First-principles data

| crystal | symmetry | method | remark | result |
|---|---|---|---|---|
| rhombohedral ZnCd3STe3 | R3m | PET-OMat-S (machine-learned potential) | - | volume of the conventional unit cell (hexagonal axes, 24 atoms) 764.8 Å³ |
| Ba2TiNbO6 | Fm-3m | r2SCAN | - | volume of the conventional unit cell (Z = 4) 530.8 Å³ |
| orthorhombic Rb4O8I3Cl | Imm2 | MACE-MPA-0 (machine-learned potential) | - | volume of the conventional unit cell (32 atoms) 738.1 Å³; volume per atom 23.07 Å³ |
| trigonal ZrSSe | P3m1 | r2SCAN+rVV10 | - | volume of the conventional unit cell 72.79 Å³; number of formula units Z 1 |
| orthorhombic Mg4Zr4ZnCd | Cmmm | SG4 | - | volume of the conventional unit cell 416.1 Å³; number of formula units Z 2 |
| orthorhombic KRb3Sr4Bi2As2 | Imm2 | r2SCAN | - | volume of the conventional unit cell (24 atoms) 1048 Å³ |
| hexagonal LaAlSiO | P6_3mc | r2SCAN | - | volume of the conventional unit cell (8 atoms) 158.1 Å³ |
| triclinic Ru6Co8CuAg | P1 | PBEsol | - | volume of the conventional unit cell (16 atoms) 192.8 Å³ |
| trigonal In2CuGeO5 | P3m1 | r2SCAN+rVV10 | - | volume of the conventional unit cell (9 atoms) 110.0 Å³; volume per atom 12.22 Å³ |
| monoclinic CsSc5S8 | C2/m | r2SCAN | - | volume of the conventional unit cell 647.9 Å³; number of atoms in the cell 28 |
| NbIrZn | Cmcm | r2SCAN | - | volume of the conventional unit cell (12 atoms) 188.8 Å³ |
| monoclinic C17H14ClN3O4 | C2/c | r2SCAN+rVV10 | - | volume of the conventional unit cell (Z = 4) 1502 Å³ |
| monoclinic LiAlV4O6 | C2 | r2SCAN+U | - | volume of the conventional unit cell 224.6 Å³; number of formula units Z 2; volume per atom 9.360 Å³ |
| trigonal SrGaAl2Si | P-3m1 | PBE | - | volume of the conventional unit cell 235.4 Å³; number of atoms in the cell 10 |
| HfNi2Al5 | I4/mmm | CHGNet 0.3.0 (machine-learned potential) | - | volume of the conventional unit cell (16 atoms) 232.5 Å³; volume per atom 14.53 Å³ |
| tetragonal BaCu2BP | I4mm | r2SCAN+D3(BJ)-ATM | - | volume of the conventional unit cell (10 atoms) 174.8 Å³ |
| orthorhombic CsKAuP | Ama2 | MACE-MPA-0 (machine-learned potential) | doubtful: it relaxed to a cell whose proportions differ from the given one's by over 8% | volume of the conventional unit cell 545.2 Å³; number of formula units Z 4; volume per atom 34.07 Å³ |
| monoclinic CoPdGeSi | Pm | PET-OMat-S (machine-learned potential) | - | volume of the conventional unit cell (8 atoms) 113.4 Å³; volume per atom 14.18 Å³ |
| hexagonal Ru5Ir | P-62m | r2SCAN | - | volume of the conventional unit cell 81.60 Å³; number of atoms in the cell 6 |
| monoclinic Li2AcBSe3S | Cm | SCAN+rVV10 | - | volume of the conventional unit cell (Z = 2) 332.4 Å³ |
| trigonal Mg3Nb6O11 | P-3m1 | HSE06 | - | volume of the conventional unit cell (Z = 1) 233.7 Å³ |
| orthorhombic BaSr5Si2O10 | Fmm2 | rigid-ion Morse (force field) | - | volume of the conventional unit cell 1109 Å³; number of formula units Z 4; volume per atom 15.41 Å³ |
| zincblende germanium carbide | F-43m | r2SCAN+rVV10 | - | volume of the conventional unit cell 94.80 Å³; number of atoms in the cell 8; volume per atom 11.85 Å³ |
| monoclinic Ge8SSe7 | Pm | r2SCAN+rVV10 | - | volume of the conventional unit cell (16 atoms) 374.4 Å³ |
| tetragonal W8Pt | I4/mmm | r2SCAN | - | volume of the conventional unit cell 287.7 Å³; number of atoms in the cell 18; volume per atom 15.98 Å³ |
| orthorhombic Sn2CSi5 | Cmm2 | revPBE+D3(BJ) | - | volume of the conventional unit cell (16 atoms) 316.3 Å³; volume per atom 19.77 Å³ |
| rhombohedral Ti3Mo2 | R-3m | SevenNet-0 (machine-learned potential) | - | volume of the conventional unit cell (hexagonal axes) 241.1 Å³; number of formula units Z 3 |
| ZnTiN2 | Pna21 | r2SCAN | - | volume of the conventional unit cell 191.4 Å³; number of formula units Z 4 |
| Ti4Sb4Te3Se | C2 | r2SCAN | - | volume of the conventional unit cell (24 atoms) 548.6 Å³ |
| Heusler Au2ZrIn | - | r2SCAN+rVV10 | - | volume of the conventional unit cell 306.2 Å³; number of formula units Z 4 |
| tetragonal Mg2HgCdS4 | I-42m | r2SCAN | - | volume of the conventional unit cell 385.9 Å³; number of formula units Z 2 |
| Lu2ScCo3C6 | C2 | r2SCAN | - | volume of the conventional unit cell (Z = 2) 264.2 Å³ |